HSE12s predicts that the (10-10) face of Zr3Pt2AuAl3 intermetallic (P-62m, #189) (5.9 Å thin film) (remark: doubtful: it includes the strain energy of another functional's geometry) has a surface energy γ of 2.19 J m-2.
r2SCAN predicts that the (1 0 1) face of lithium tin selenide Li2SnSe3 (Cc, #9) has a surface energy γ of 0.44 J m-2.
r2SCAN predicts that the (1 0 0) face of strontium oxide SrO2 (Pnma, #62) (SrO2 termination above SrO2) has a surface energy γ of 0.66 J m-2.
r2SCAN predicts that the (1 0 0) face of PdFeOTe (P4/nmm, #129) (7.7 Å thin film) (remark: doubtful: it includes the strain energy of another functional's geometry) has a surface energy γ of 0.74 J m-2.
r2SCAN predicts that the (1 0 0) face of Zn4B6O12S (I-43m, #217) (half a plane of B termination above 2 Zn) has a surface energy γ of 1.75 J m-2.
r2SCAN gives the (1 1 0) face of cesium mercury scandium telluride CsHgScTe3 (Cmcm, #63) a surface energy γ of 0.25 J m-2.
r2SCAN+rVV10 gives the (1 1 0) face of Ag16Sn7IrTe8S16 (Fmm2, #42) (remark: perhaps lowered by a distortion) a surface energy γ of 0.44 J m-2.
r2SCAN gives the (1 7 0) face of Sc5Rh2Ga4 intermetallic (Pbam, #55) a surface energy γ of 1.60 J m-2.
PET-OMAD-S+D3(BJ) (machine-learned potential) gives the (1 0 0) face of yttrium silver sulfide YAgS2 (C2, #5) (13.3 Å thin film) a surface energy γ of 0.96 J m-2.
r2SCAN gives the (3 1 0) face of zinc gallium telluride Zn9Ga4Te11 (Pm, #6) a surface energy γ of 0.35 J m-2.
r2SCAN+rVV10 gives the (1 0 2) face of lead neodymium oxide PbNdO (P4/nmm, #129) a surface energy γ of 0.93 J m-2.
r2SCAN gives the (201) surface of CaNi3Zn2 (Cmmm) (no spin) a surface energy γ of 1.47 J m-2.
PBEsol predicts that the (10-12) face of titanium tin antimonide Ti10Sn3Sb3 (P-62m, #189) has a surface energy γ of 1.40 J m-2.
vdW-DF3-opt2 predicts that the (110) surface of TlCuHfS3 (Cmcm) (10.6 Å film) (remark: doubtful: it includes the strain energy of another functional's geometry) has a surface energy γ of 0.69 J m-2.
r2SCAN predicts that the (1 0 0) face of La2C2Cl (C2/c, #15) (half a plane of Cl termination above La) has a surface energy γ of 0.51 J m-2.
r2SCAN+rVV10 gives the (1 1 0) face of titanium ruthenium nickel antimonide Ti2RuNiSb2 (I-42d, #122) (4.2 Å thin film) a surface energy γ of 1.82 J m-2.
r2SCAN+rVV10 predicts that the (1 0 1) face of ordered InSb0.5As0.5 (I-42d, #122) has a surface energy γ of 0.75 J m-2.
PET-MAD-S 1.6 (machine-learned potential) gives the (1 1 0) face of zirconium rhodium nitride Zr3RhN (Cmcm, #63) (12.5 Å thin film) a surface energy γ of 2.16 J m-2.
r2SCAN gives the (01-12) face of La2TiNbO3N3 (R3, #146) a surface energy γ of 1.49 J m-2.
r2SCAN+rVV10 predicts that the (121) surface of Ag3Au3Ge10P12 (C2) (remark: may be polar) has a surface energy γ of 1.00 J m-2.
r2SCAN gives the (010) surface of Yb2(C2O4)(HPO3)2·4H2O (P-1) (ending in H over O, O, H, H and P) a surface energy γ of 0.35 J m-2.
HSE12s predicts that the (100) surface of Zr3W3N4 (C2) (3.9 Å film) (remark: doubtful: it includes the strain energy of another functional's geometry) has a surface energy γ of 2.26 J m-2.
r2SCAN predicts that the (11-1) surface of CoRuP2 (P21) (no spin) has a surface energy γ of 1.69 J m-2.
r2SCAN+rVV10 predicts that the (001) surface of KBeAlAsP (Imm2) (remark: may be polar) has a surface energy γ of 1.01 J m-2.
r2SCAN gives the (0 0 1) face of manganese cobalt arsenide MnCoAs (Pnma, #62) (Mn termination above As) a surface energy γ of 1.53 J m-2.
r2SCAN+U predicts that the (10-14) face of Ba2NiTeO6 (R-3m, #166) (half a plane of Ba termination above O) has a surface energy γ of 1.14 J m-2.
r2SCAN predicts that the (3 1 1) face of sodium magnesium chloride Na6MgCl8 (Fm-3m, #225) has a surface energy γ of 0.37 J m-2.
r2SCAN predicts that the (1 1 1) face of palladium nickel nitride Pd2Ni6N (Fm-3m, #225) (12.7 Å thin film) has a surface energy γ of 1.91 J m-2.
r2SCAN predicts that the (310) surface of Mg4Al6O12Te (I-43m) (remark: may be polar) has a surface energy γ of 1.78 J m-2.
r2SCAN gives the (3 1 1) face of BaLaMgRuO6 (F-43m, #216) (remark: may be polar) a surface energy γ of 1.29 J m-2.
HSE06 gives the (101) surface of TaMn5Al4 (P4/mmm) (11.7 Å film) (remark: doubtful: it includes the strain energy of another functional's geometry) a surface energy γ of 1.53 J m-2.
r2SCAN gives the (1 1 2) face of iron cobalt boride FeCoB2 (Pmc2_1, #26) a surface energy γ of 2.42 J m-2.